{"formula": "orthorhombic LaPdPt2Ga2", "sg": "Cmmm", "xc": "DFT (r2SCAN)", "main component Vzz of the EFG tensor at La [×10²¹ V/m²]": -2.86, "modulus of the lanthanum nuclear quadrupole coupling e²Qq/h [MHz]": 14.2, "highest nuclear quadrupole resonance frequency of lanthanum [MHz]": 2.96, "main component Vzz of the EFG tensor at Pd [×10²¹ V/m²]": -3.02, "quadrupole asymmetry parameter for palladium": 0.12}
{"formula": "monoclinic NiIr2Se4", "sg": "C2/m", "xc": "DFT (r2SCAN)", "formation energy from the elements [eV per atom]": -0.27}
{"formula": "cubic gold(111) on hexagonal lithium arsenide (0001)", "xc": "r²SCAN+rVV10", "shortest interatomic distance across the interface [angstrom]": 2.49, "interface dipole potential [eV]": 2.59}
{"formula": "monoclinic Sr5Ga6O14", "sg": "P21/c", "case": "N incorporated on the O sublattice, site multiplicity 4, Wyckoff letter e, coordinates 0.34 0.24 0.64", "xc": "r²SCAN with HSE06 band edges", "zero-phonon line (ZPL) for hole capture at q = -1 [eV]": 2.58, "E_rel (h⁺ capture at q = -1) [eV]": 1.07, "⟨ħω⟩ (h⁺ capture, initial q = -1) [meV]": 45, "lower bound on the electron–phonon coupling strength (Huang–Rhys S) for hole capture at defect charge -1": 23.5, "classical barrier for nonradiative hole capture in charge state -1 [eV]": 0.53, "luminescence band maximum for radiative capture of a hole by the defect with charge -1 [eV]": 1.51}
{"formula": "Cu3TiS4", "sg": "I-42m", "xc": "DFT (r2SCAN)", "elastic stiffness constant C11 [GPa]": 97.2, "elastic stiffness constant C12 [GPa]": 77.9, "elastic stiffness constant C13 [GPa]": 78.6, "elastic stiffness constant C33 [GPa]": 102, "elastic stiffness constant C44 [GPa]": 18.4, "elastic stiffness constant C66 [GPa]": 20.0}
{"formula": "aluminum nitride (000-1) covered by ErGa2", "xc": "r²SCAN with HSE06 band edges", "remark": "this method failed its lab check; 4f levels left out", "barrier height ΦBn [eV]": 2.41, "barrier height ΦBp [eV]": 3.19}
{"formula": "RbSr(CO3)F", "sg": "P-6m2", "xc": "DFT (r2SCAN)", "formation energy from the elements [eV per atom]": -2.60}
{"formula": "monoclinic Co2Pd3Pt4", "sg": "C2/m", "case": "same cell size and shape as Co2Pd3Ni4", "xc": "PBEsol+DMFT", "maximum long-time d-shell magnetic moment in the paramagnetic phase [μ_B]": 1.097, "largest instantaneous d-shell magnetic moment [μ_B]": 1.692, "quasi-particle mass in units of the bare band mass": 1.887}
{"formula": "hexagonal Ni3InGa2", "sg": "P6/mmm", "case": "(10-11)-oriented surface, spin polarization neglected", "xc": "DFT (r2SCAN)", "work function Φ [eV]": 4.35}
{"formula": "monoclinic Na3GdAt6", "sg": "C2", "xc": "r²SCAN+rVV10", "E_above_hull [meV per atom]": 11, "ρ [g/cm^3]": 6.10, "DFT+SOC formation energy [eV per atom]": -1.143}
{"formula": "rhombohedral CoCuAl12", "sg": "R-3", "xc": "DFT (r2SCAN)", "density of states within about 0.4 eV of the Fermi energy [states/eV per atom]": 0.382}
{"formula": "tetragonal ThAl4C4", "sg": "I4/m", "xc": "DFT (r2SCAN)", "valence-band hole effective mass within the ab plane [m_e]": 0.81, "c-axis hole effective mass [m_e]": 1.8}
{"formula": "monoclinic Na3CrZr2S6", "sg": "C2/m", "xc": "DFT (r2SCAN)", "N(EF) [per eV per atom]": 0.27}
{"formula": "triclinic Y2MnC4", "sg": "P-1", "xc": "DFT (r2SCAN)", "elastic stiffness constant C24 [GPa]": -10.8, "elastic stiffness constant C25 [GPa]": 2.8, "elastic stiffness constant C26 [GPa]": -3.9, "elastic stiffness constant C34 [GPa]": -24.5, "elastic stiffness constant C35 [GPa]": -0.1, "elastic stiffness constant C36 [GPa]": -7.1}
{"formula": "monoclinic RuRh5B4", "sg": "C2/m", "xc": "DFT (r2SCAN)", "free-carrier plasma energy without interband screening [eV]": 4.72, "lowest of the three principal unscreened plasma energies [eV]": 3.99, "localised surface plasmon Q factor (−ε1/ε2) for 633 nm light": 0.29, "solar-weighted absorptance of an optically thick sample [%]": 38, "visible light transmittance of a 10 nm film [%]": 28, "hyperbolic bandwidth [eV]": 0.00}
{"formula": "Mg3PdZn2", "sg": "P4/mmm", "xc": "DFT (r2SCAN)", "plasma frequency [eV]": 7.03, "vF,rms [×10⁵ m/s]": 11.0, "interconnect figure of merit ρλ [×10⁻¹⁶ Ω m²]": 11.5, "min. plasma freq. [eV]": 6.35, "largest principal value of ωp [eV]": 7.35, "ρλ product along the best axis [×10⁻¹⁶ Ω m²]": 11.0}
{"formula": "tetragonal Ti12RhAl3", "sg": "P4/mmm", "xc": "DFT (r2SCAN)", "worst-axis resistivity scaling figure of merit ρ0 × λ [×10⁻¹⁶ Ω m²]": 32.4}
{"formula": "rhombohedral ordered Hf0.25Zr0.75N", "sg": "R-3m", "xc": "the Boltzmann equation for a metal (r²SCAN, scaled by Ziman's formula, with PBEsol's spin-orbit correction)", "phonon-limited electrical resistivity at 77 K from the Ziman formula [μΩ·cm]": 1.86}
{"formula": "Sn(HF2)F3", "sg": "C2/c", "xc": "r²SCAN+rVV10", "E_above_hull [meV per atom]": 46, "crystal binding energy relative to isolated atoms [eV per atom]": 3.80, "ρ [g/cm^3]": 4.23, "DFT+SOC formation energy [eV per atom]": -2.339}
{"formula": "tetragonal ordered Mg0.2Hg0.4Cd0.4Te", "sg": "I-4m2", "xc": "GW (G₀W₀@r²SCAN)", "theoretical lowest direct bandgap [eV]": 1.18, "quasiparticle residue at the top of the valence band": 0.75, "spectral weight of the quasiparticle peak at the CBM": 0.77, "theoretical energy gap including spin-orbit interaction [eV]": 0.94, "theoretical smallest same-k valence-to-conduction gap with SOC [eV]": 0.94}
{"formula": "orthorhombic La4RhAu3", "sg": "Pmm2", "xc": "DFT (r2SCAN)", "theoretical band gap Eg [eV]": 0.00}
{"formula": "cubic niobium(111) on hexagonal thulium(0001)", "xc": "r²SCAN+rVV10", "work of separation W_sep [J/m^2]": 3.14, "shortest interatomic distance across the interface [angstrom]": 2.82, "contact potential difference (CPD) [eV]": 0.477}
{"formula": "Sc4Nb2In3C3", "sg": "C2/c", "xc": "DFT (r2SCAN)", "formation energy from the elements [eV per atom]": -0.68}
{"formula": "orthorhombic BaAu2SnSe4", "sg": "I222", "xc": "r²SCAN+rVV10", "main component Vzz of the EFG tensor at Se [×10²¹ V/m²]": -27.2, "quadrupole asymmetry parameter for selenium": 0.77}
{"formula": "tetragonal CsMnBi", "sg": "P4/nmm", "xc": "r²SCAN+rVV10 and PBEsol+U", "ε_inf": 9.94, "lattice contribution to the static dielectric constant": 2.85, "refr. index": 3.15, "optical anisotropy Δn": 0.712, "below-gap reflectance": 0.269, "electronic polarisability [Å³ per formula unit]": 18.8}
{"formula": "tetragonal ordered AlSb0.5As0.5", "sg": "P-4m2", "case": "As interstitial", "xc": "r²SCAN+rVV10 with HSE06 band edges", "ε(0/-) − Ev [eV]": 0.74, "Ec − ε(0/-) [eV]": 0.59}
{"formula": "CrRuFe2P4", "sg": "Pm", "xc": "DFT (r2SCAN)", "average volume per atom [Å^3/atom]": 12.1}
{"formula": "low clinoenstatite magnesium metasilicate", "case": "antisite Mg on the Si sublattice, 4e site, x = 0.05, y = 0.16, z = 0.82, in the growth limit that most favours the defect", "xc": "r²SCAN with HSE06 band edges", "ΔEf(q = +2) with the Fermi energy at the VBM [eV]": 2.77, "ΔEf(q = +1) with the Fermi energy at the VBM [eV]": 3.11, "ΔEf(q = -1) with the Fermi energy at the VBM [eV]": 5.82, "ΔEf(q = -2) with the Fermi energy at the VBM [eV]": 8.76}
{"formula": "RaHf(AsO4)2", "sg": "C2/m", "xc": "DFT (r2SCAN)", "formation energy from the elements [eV per atom]": -2.40}
{"formula": "tetragonal Zr3SnO8", "sg": "P-4m2", "xc": "hybrid DFT (HSE06)", "formation energy from the elements [eV per atom]": -3.08}
{"formula": "tetragonal HfCuAu", "sg": "I4mm", "xc": "DFT (r2SCAN)", "d ln μ/d ln V of the magnetic moment μ": 0.23, "bulk modulus B [GPa]": 158}
{"formula": "monoclinic Mn3Fe2O8", "sg": "C2/m", "xc": "r²SCAN+U shifted to the HSE06 gap", "theoretical absorption onset energy minus bandgap [eV]": 0.12, "E_onset (direct absorption, α = 10/μm) [eV]": 1.21, "direct absorption coefficient at 589 nm [per μm]": 13, "η_max of an ideal 0.5 μm thick solar cell (direct transitions only) [%]": 27.6}